PdFeCl4 (space group I-4, No. 82), neutral Va_Cl defect, periodic cell with 24 atoms / r2SCAN meta-GGA / average outward displacement of the defect's nearest neighbors: 0.628 Å / largest host-atom relaxation distance: 1.246 Å
rock-salt RbI (space group Fm-3m, No. 225), positive charge carriers (holes) / HSE06+SOC / Seebeck coefficient (1e+18 cm⁻³ doping, 300 K): 620 μV K⁻¹ / Seebeck coefficient (1e+19 cm⁻³ doping, 300 K): 422 μV K⁻¹ / Seebeck coefficient (1e+20 cm⁻³ doping, 300 K): 231 μV K⁻¹ / Seebeck coefficient (1e+21 cm⁻³ doping, 300 K): 84 μV K⁻¹
MoP (space group P-6m2), -1% biaxial strain in the (11-20) plane / HSE06 hybrid DFT / D(E) averaged from about 0.2 eV below to about 0.2 eV above E_F: 0.290 states/eV per atom / mean magnitude of the group velocity on the Fermi surface: 7.845 10⁵ m/s / elastic strain energy: 4.852 meV per atom / average in-plane normal stress (+ tensile, − compressive): -5.531 GPa
Ta2VPt (space group P4_2/mmc, No. 131) / r2SCAN meta-GGA / unscreened intraband plasma energy: 2.79 eV / minimum unscreened plasma energy over polarizations: 2.33 eV / lowest plasmon excitation energy: 16.90 eV / localized surface plasmon resonance quality factor −ε_1/ε_2 at 633 nm: 0.05 / solar absorptance α_s (opaque): 36 % / visible light transmission (VLT) through a 10 nm film: 14 %
Ba2Sr6Pd (space group Fm-3m) / r2SCAN meta-GGA / average Bader volume of Ba: 53.7 Å3 / average Bader volume of Sr: 51.2 Å3 / average Bader volume of Pd: 61.1 Å3
γ-TiAl (space group P4/mmm), +1.5% uniaxial strain along [110] / DFT (PBEsol) / mean atomic volume: 15.8 Å³ per atom
W3MoO12 (space group I4mm), at 12 GPa / DFT (PBEsol) (remark: doubtful) / CBM effective mass: 0.23 m_0
KLiSnF4 (space group P2_1/m, No. 11) / r2SCAN meta-GGA / energy separation between the two highest valence bands: 1.24 eV
BaVO2(AsO4) (space group P21/c) / r2SCAN meta-GGA / largest phonon frequency in the Brillouin zone: 1000 1/cm / highest zone-center longitudinal optical phonon frequency: 993 1/cm / average phonon frequency: 387 1/cm / Debye temperature θ_D from the average phonon frequency: 742 K / widest gap in the phonon density of states: 189 1/cm / phonon zero-point energy E_ZP: 72.0 meV per atom
C2H6O6P2Pu (space group P2_1/c, No. 14) / r2SCAN+rVV10 / hole DOS effective mass: 7.7 m_0 / VB effective density of states at room temperature: 5.3e+20 cm⁻³ / ΔE to next VB (same spin): 0.00 eV / splitting between the highest spin-up and highest spin-down valence states: 1.03 eV
KNaMg2As2 (space group P4mm) / PBE0 / lowest Γ-point phonon frequency excluding acoustic modes (imaginary reported as negative): 84.70 1/cm
Y6CrGe2S14 (space group P1, No. 1) / r2SCAN meta-GGA / elastic stiffness constant C45: 1.1 GPa / elastic stiffness constant C46: 3.4 GPa / elastic stiffness constant C56: 0.0 GPa
ordered Mg0.375Cd0.125Zn0.5Se (space group P3m1, No. 156) / DFT (PBEsol) / mean atomic volume: 24.4 Å³ per atom
Sc12Co6Ge (space group Im-3, No. 204) / r2SCAN meta-GGA / site-resolved magnetic moment (Sc): -0.13 μ_B / site-resolved magnetic moment (Co): 0.71 μ_B
YFe3Co2 (space group P6/mmm) / r2SCAN meta-GGA / PDOS(E_F) of yttrium 4d orbitals per eV per atom of Y: 0.50 / PDOS(E_F) of iron 3d orbitals per eV per atom of Fe: 0.45 / PDOS(E_F) of cobalt 3d orbitals per eV per atom of Co: 0.48
MnHfBr6 (space group P-31c) / r2SCAN+U+rVV10 / average vibrational frequency of the manganese atoms: 139 1/cm / average vibrational frequency of the hafnium atoms: 114 1/cm / average vibrational frequency of the bromine atoms: 114 1/cm
AgAl3As2Te2 (space group P-4m2, No. 115), O_As defect, at the chemical potential limit most favorable to the defect / r2SCAN+rVV10 with HSE06 band edges / formation energy in the +1 charge state with the Fermi level at the valence band maximum: 2.62 eV / formation energy in the -1 charge state with the Fermi level at the valence band maximum: 3.60 eV
BaAg2S2 (space group P-3m1, No. 164), electron carriers / r2SCAN+SOC / Seebeck coefficient (1e+18 cm⁻³ doping, 600 K): -390 μV K⁻¹ / Seebeck coefficient (1e+19 cm⁻³ doping, 600 K): -202 μV K⁻¹ / Seebeck coefficient (1e+20 cm⁻³ doping, 600 K): -68 μV K⁻¹
Ag4LiI5 (space group R-3m, No. 166) / DFT (PBEsol) (remark: without LO-TO splitting) / highest phonon wavenumber at q = 0 (without LO–TO splitting): 257 1/cm
ScHf3Co4 (space group Pmmm, No. 47) / r2SCAN meta-GGA / mean atomic volume: 15.8 Å³ per atom
TlBi2O4Br (space group P4/mmm, No. 123) / r2SCAN meta-GGA / mean atomic volume: 17.5 Å³ per atom
wadeite-type Rb2SnSi3O9 / r2SCAN meta-GGA / separation between the self-trapped electron level and the bottom of the conduction band: 2.35 eV / self-trapping energy of the electron polaron: 0.49 eV / self-trapping energy of a metal- or metalloid-centered electron polaron: 0.49 eV
Fe4Co3PtNi2 (space group P4mm), (110) surface, 6.0 Å film / r2SCAN meta-GGA / surface formation energy: 2.24 J m⁻²
As in place of Si at the interface of WSi2(110) on Si(111), 1.95×10¹⁴ per cm² / HSE06 hybrid DFT (remark: the contact is strongly strained; an idealized interface; the same calculation in r2SCAN failed its lab check) / interface segregation energy E_seg with respect to bulk Si: -0.63 eV / segregation energy from bulk WSi2: -1.43 eV / solute partitioning energy from silicon into WSi2: 0.80 eV